RuIr2O7 (C2221) by r2SCAN+rVV10 (remark: the magnetic order is undecided) -> total spin moment 0.34 μB per formula unit
Na2ThP2 (P-3m1) by GGA-PBE -> net moment per formula unit 0.00 μB
Sr2ZrRuO6 (P4/mmm) by GGA-PBEsol (remark: another spin order may be lower) -> total magnetic moment per formula unit 1.95 μB
α-silicon nitride (P31c) by r²SCAN -> magnetic moment 0.00 μB/formula unit